La$_5$ScZn$_6$ in Immm, no. 71 by r2SCAN meta-GGA => DOS(E$_F$) 1.08 per eV per atom
Zr2Cu in I4/mcm by r2SCAN meta-GGA => abs. cross section per particle volume (small sphere in water, 400–700 nm) 18 μm²/μm³, abs. cross section per particle volume (small sphere in water, 700–1350 nm) 3.7 μm²/μm³